r2SCAN meta-GGA gives GaCr5Se8 (F-43m) (at 300 K) a median free path (heat carriers) of 99 nm, a median speed (heat carriers) of 2.3 km/s and a median lifetime (heat carriers) of 35 ps. r2SCAN meta-GGA predicts that aluminogermanate sodalite Li4Al3Ge3O12I (absolute temperature 300 K) has a median free path (heat carriers) of 100 nm, a median speed (heat carriers) of 2.6 km/s and a median lifetime (heat carriers) of 31 ps. r2SCAN meta-GGA gives orthorhombic Sr2MnHfS5 (Cmc2_1) (absolute temperature 600 K) a median free path (heat carriers) of 7.0 nm, a median speed (heat carriers) of 2.0 km/s and a median lifetime (heat carriers) of 3.6 ps. r²SCAN+U gives CaFe3O(PO4)3 (P21/m) (at 300 K) a median free path (heat carriers) of 17 nm, a median speed (heat carriers) of 3.0 km/s and a median lifetime (heat carriers) of 5.7 ps. r²SCAN+rVV10 gives Rb2NaPaTe4 (P2/m) (at 300 K) a median free path (heat carriers) of 12 nm, a median speed (heat carriers) of 1.3 km/s and a median lifetime (heat carriers) of 9.0 ps. r²SCAN+U predicts that Fe2WO6 (Pbcn) (at 300 K) has a median free path (heat carriers) of 44 nm, a median speed (heat carriers) of 3.1 km/s and a median lifetime (heat carriers) of 9.2 ps. r2SCAN meta-GGA gives hexagonal Ho3CuSiS7 (P6_3) (absolute temperature 600 K) a median free path (heat carriers) of 25 nm, a median speed (heat carriers) of 2.4 km/s and a median lifetime (heat carriers) of 6.9 ps. r²SCAN+rVV10 predicts that tetragonal CoMnSe2 (P-4m2) (absolute temperature 300 K) has a median free path (heat carriers) of 27 nm, a median speed (heat carriers) of 1.7 km/s and a median lifetime (heat carriers) of 15 ps. r²SCAN+rVV10 predicts that AgInGa4Te8 (C2) (at 600 K) has a median free path (heat carriers) of 43 nm, a median speed (heat carriers) of 1.6 km/s and a median lifetime (heat carriers) of 20 ps. r²SCAN+rVV10 gives BaSrMgAsP (Cmc21) (at 300 K) a median free path (heat carriers) of 39 nm, a median speed (heat carriers) of 2.2 km/s and a median lifetime (heat carriers) of 16 ps. r²SCAN+rVV10 gives monoclinic Ta2PdSe2S4 (C2/m) (absolute temperature 300 K) a median free path (heat carriers) of 120 nm, a median speed (heat carriers) of 2.8 km/s and a median lifetime (heat carriers) of 38 ps. r2SCAN meta-GGA gives monoclinic Na2ZrSe3 (C2/m) (absolute temperature 300 K) a median free path (heat carriers) of 15 nm, a median speed (heat carriers) of 2.1 km/s and a median lifetime (heat carriers) of 6.8 ps. r²SCAN+rVV10 predicts that orthorhombic Ba2MgZrSe5 (Cmc2_1) (absolute temperature 300 K) has a median free path (heat carriers) of 15 nm, a median speed (heat carriers) of 1.8 km/s and a median lifetime (heat carriers) of 8.8 ps. r²SCAN+U predicts that AgNiAuF6 (P-31c) (at 300 K) has a median free path (heat carriers) of 11 nm, a median speed (heat carriers) of 1.4 km/s and a median lifetime (heat carriers) of 5.7 ps. r²SCAN+U+rVV10 predicts that monoclinic CsTiBr3 (C2/m) (absolute temperature 300 K) has a median free path (heat carriers) of 3.7 nm, a median speed (heat carriers) of 1.4 km/s and a median lifetime (heat carriers) of 2.3 ps. r2SCAN meta-GGA predicts that orthorhombic BaY2GeN4 (Cmcm) (absolute temperature 600 K) has a median free path (heat carriers) of 18 nm, a median speed (heat carriers) of 3.1 km/s and a median lifetime (heat carriers) of 6.3 ps.